DFT results

SnGaPt₂Sr [P2₁/m]
functional: DFT (r2SCAN)
Sr 4d partial density of states at the Fermi level per eV per Sr atom: 0.53
Pt 5d partial density of states at the Fermi level per eV per Pt atom: 0.31
Ga 4s partial density of states at the Fermi level per eV per Ga atom: 0.045
Ga 4p partial density of states at the Fermi level per eV per Ga atom: 0.70
Sn 5s partial density of states at the Fermi level per eV per Sn atom: 0.082
Sn 5p partial density of states at the Fermi level per eV per Sn atom: 0.53

In₆P₃As₂Sb [P3m1]
functional: PET-MAD-S 1.6 (machine-learned potential)
volume per atom: 28 Å3/atom

ZnCoSc₄ [C2/c]
functional: DFT (r2SCAN)
ΔHf: -0.2 eV per atom

YbNaRb₂Br₆ [Fm3̄m]
functional: r2SCAN+rVV10
total magnetic moment per atom: 0.0 Bohr magnetons per atom

RhIrBaC₂ [I4̄m2]
functional: DFT-LDA
volume per atom: 15 Å3/atom

AlHfIr₂ [P4/mmm]
functional: DFT (r2SCAN)
11 component of the elastic stiffness tensor in Voigt notation: 431 GPa
12 component of the elastic stiffness tensor in Voigt notation: 98.7 GPa
13 component of the elastic stiffness tensor in Voigt notation: 167 GPa
33 component of the elastic stiffness tensor in Voigt notation: 397 GPa
44 component of the elastic stiffness tensor in Voigt notation: 101 GPa
66 component of the elastic stiffness tensor in Voigt notation: 86.9 GPa

C₁₄H₁₆N₂S₂ [P2₁/c]
functional: r2SCAN+rVV10
electron effective mass m*: 1.80 m_0

Y2V4Zn3N3 [C2/c]
functional: DFT (r2SCAN)
Y 4d partial density of states at the Fermi level per eV per Y atom: 0.38
V 3d partial density of states at the Fermi level per eV per V atom: 0.70
Zn 3d partial density of states at the Fermi level per eV per Zn atom: 0.011
N 2p partial density of states at the Fermi level per eV per N atom: 0.067

RhTaGe [Pnma]
functional: DFT (r2SCAN)
ΔHf: -0.6 eV per atom

niobium carbide (NbC) [P6₃/mmc], spin-restricted
functional: DFT (r2SCAN)
crystallographic density Dx: 7.77 g cm⁻³
atomization energy per atom: 7.65 eV per atom
DOS at the Fermi level: 0.241 per eV per atom
expt.: NbC (Fm-3m): cohesive energy = 384 kcal/mol, or 8.33 eV per atom; NbC (cubic, Fm-3m): density = 7.82 g/cm³ (theoretical (fully dense))

Tl₂Te₅ [I4/m]
functional: DFT (PBEsol)
lowest optical phonon frequency at Γ (imaginary shown as negative): 13.44 cm⁻¹

NH₄Be(NH₃)F₃·NH₃ [P2₁2₁2₁]
functional: r2SCAN+rVV10 shifted to the HSE06 gap
index of refraction for a-polarized light (589 nm): 1.43
refractive index at 589 nm for light polarized along b: 1.41
real part of the refractive index for E ∥ c at 589 nm: 1.42